Simulation summary

We ran r2SCAN meta-GGA on MnFeS2 [P-42c] and found that its conventional cell volume is 321.1 Å³ and its number of atoms in the cell is 16.